DFT results

At the r²SCAN+rVV10 level, the (110) facet of zirconium chloride ZrCl4 (#13) (Cl termination above Cl, from the bulk band edges) shows a valence band maximum below the vacuum level of 8.31 eV.
According to r²SCAN+U+rVV10, the manganese tin bromide Mn3Sn5Br16 (#8) has an occupied Br 4p band centre relative to the VBM of -2.53 eV.